Computed values

compound; space group; theory; result
YRu3AlSn; No. 191; DFT (PBEsol); "volume of the conventional unit cell 213.3 Å³; number of formula units Z 2"
CuNiMnO4; No. 63; PBE+U; "volume of the unit cell (28 atoms) 308.0 Å³; volume per atom 11.00 Å³"
In2GaSe4; No. 156; vdW-DF-C09; cell volume (Z = 1) 195.2 Å³
auricupride (Cu3Au); -; rVV10; "unit cell volume 55.28 Å³; number of formula units Z 1"
CdAlAsSe; R3m; PET-MAD-S 1.6 (machine-learned potential); "unit-cell volume (hexagonal axes, Z = 3) 305.4 Å³; volume per atom 25.45 Å³"
C4H7BrAtNS2; No. 9; HSE06 hybrid DFT; cell volume V (Z = 4) 1109 Å³
Ti3HfCP3; No. 160; revPBE; "cell volume V (hexagonal axes) 358.6 Å³; number of formula units Z 3"
ScGaAu2O6; P2/m; MACE-MPA-0 (machine-learned potential); "conventional cell volume 128.9 Å³; number of atoms in the cell 10"
KYSO; No. 10; MACE-MPA-0 (machine-learned potential); conventional cell volume (Z = 2) 179.8 Å³
Ti8Sn; No. 139; r2SCAN meta-GGA; "unit cell volume 317.9 Å³; number of atoms in the cell 18"
InGaSeTe; No. 187; MACE-MPA-0+D3(BJ) (machine-learned potential); "cell volume 231.3 Å³; number of atoms in the cell 8; volume per atom 28.91 Å³"
Sc3Li4Si4; No. 71; r2SCAN meta-GGA; "volume of the unit cell 355.6 Å³; number of formula units Z 2"
V2MoRh; No. 225; vdW-DF2; "unit cell volume 240.9 Å³; number of atoms in the cell 16; volume per atom 15.05 Å³"
Ag2ZnSnH8; No. 156; DFT (PBE); "unit cell volume 184.3 Å³; number of atoms in the cell 12; volume per atom 15.36 Å³"
Al6P2As3Sb; No. 8; r2SCAN meta-GGA; "unit cell volume 553.0 Å³; number of atoms in the cell 24"
InGa2AlSb3As; No. 1; HSE06 hybrid DFT; "unit-cell volume 230.3 Å³; number of formula units Z 1"